Calculated properties

r2SCAN+rVV10 predicts that monoclinic SiBr2F10 (space group P21/c) has a volume of the conventional unit cell of 355.4 Å³, a number of formula units Z of 2 and a volume per atom of 13.67 Å³.
DFT (r2SCAN) gives metacinnabar (mercury sulfide) a volume of the conventional unit cell (8 atoms) of 209.4 Å³ and a volume per atom of 26.18 Å³.
PET-OMAD-S (machine-learned potential) predicts that MgLi2SnTe4 (space group I-4) has a volume of the unit cell of 514.2 Å³ and a number of atoms in the cell of 16.
r2SCANh predicts that Ag4ZrIr3(SO4)8 (space group P-1) has a unit cell volume (48 atoms) of 638.4 Å³.
DFT (r2SCAN) predicts that Eu2ZnAl7 (space group P4mm) has a cell volume V (Z = 1) of 204.2 Å³.
DFT (r2SCAN) predicts that hexagonal CsV3Sb4As (space group P6/mmm) has a unit-cell volume (Z = 1) of 243.4 Å³ and a volume per atom of 27.04 Å³.
DFT (r2SCAN) predicts that orthorhombic BaCdZn (space group Imm2) has a volume of the unit cell of 345.8 Å³ and a number of atoms in the cell of 12.
DFT (LDA) predicts that FeO (space group Fm-3m) has a unit cell volume of 73.69 Å³, a number of formula units Z of 4 and a volume per atom of 9.211 Å³.
DFT-PBEsol predicts that face-centered cubic zirconium has a unit-cell volume of 89.10 Å³, a number of atoms in the cell of 4 and a volume per atom of 22.27 Å³.
DFT (r2SCAN) predicts that α-LiMgP has a cell volume of 216.2 Å³ and a number of formula units Z of 4.
DFT (r2SCAN) gives Ho5Tl3 (space group I4/mcm) a volume of the unit cell of 903.4 Å³, a number of atoms in the cell of 32 and a volume per atom of 28.23 Å³.
DFT-PBEsol gives orthorhombic AuCu2GeTe4 (space group Aem2) a unit cell volume (32 atoms) of 865.2 Å³ and a volume per atom of 27.04 Å³.
DFT-PBEsol gives hexagonal BaAg2Ga3 (space group P6/mmm) a volume of the unit cell (Z = 1) of 125.0 Å³.
DFT (LDA) gives trigonal BGa2As2Sb (space group P3m1) a volume of the conventional unit cell (6 atoms) of 124.9 Å³.
PBE+D3 gives monoclinic BaCuB2O5 (space group C2) a volume of the unit cell of 238.0 Å³, a number of formula units Z of 2 and a volume per atom of 13.22 Å³.
DFT (r2SCAN) predicts that orthorhombic La2NiSn6 (space group Amm2) has a unit cell volume of 480.4 Å³ and a number of atoms in the cell of 18.